Crystal & Space group & Method & Result \\
\hline
wurtzite aluminum nitride & P6₃mc & PBEsol+D3(BJ) & cell volume (4 atoms) 41.39 Å³ \\
β-NaFeO2-type magnesium silicon nitride & - & DFT (PBEsol) & cell volume 170.5 Å³; number of formula units Z 4 \\
NiTi₂B₂ & Cmmm & DFT (PBEsol) & cell volume 102.9 Å³; number of formula units Z 2; volume per atom 10.29 Å³ \\
D023-Ga₃Zr & - & DFT (PBE) & cell volume (16 atoms) 279.8 Å³ \\
Mg₇Nd & Fm-3m & DFT (PBE) & cell volume 818.6 Å³; number of atoms in the cell 32 \\
Au4Ca4Bi3Sb & P-43m & PET-MAD-S 1.6 (machine-learned potential) & cell volume 326.8 Å³; number of atoms in the cell 12; volume per atom 27.24 Å³ \\
Heusler Zn₂AgAu & - & r2SCAN meta-GGA & cell volume (Z = 4) 248.0 Å³; volume per atom 15.50 Å³ \\
Fe₃Hf & R-3m & r2SCAN meta-GGA & cell volume (hexagonal axes, Z = 9) 507.9 Å³; volume per atom 14.11 Å³ \\
Lu2CCl2 & R-3m & r2SCAN+rVV10 & cell volume (hexagonal axes, Z = 3) 300.3 Å³ \\
RhNiSr₃O₆ & R-3c & PBE+U & cell volume (hexagonal axes) 904.9 Å³; number of atoms in the cell 66; volume per atom 13.71 Å³ \\
In₂Ir₂B & C2/m & r2SCAN meta-GGA & cell volume (10 atoms) 159.5 Å³; volume per atom 15.95 Å³ \\
alpha-Bi₂Pd & C2/m & r2SCAN+rVV10 & cell volume 301.3 Å³; number of formula units Z 4 \\